{"compound": "monoclinic Ga(NO₂)(NO₃)₄", "space_group": "C2, #5", "method": "DD-RSH-CAM with spin-orbit coupling", "calculated bandgap difference (lowest direct − fundamental, DD-RSH-CAM) [eV]": 0.00}